First-principles data

When the (001) surface of SmCoGe2 in Immm is calculated with DFT (r2SCAN), the non-dissociative CH₄ adsorption energy with the r2SCAN functional is -0.21 eV.